DFT results

Task: estimate the r2SCAN+U shifted to the HSE06 gap result for rhombohedral Ba3FeRhO6 (R-3c, #167).
Answer: n(0) 2.19, electronic contribution to the dielectric constant 4.78, n(589 nm) 2.27, static electronic birefringence 0.195, Δn(589 nm) 0.267 and Abbe no. 16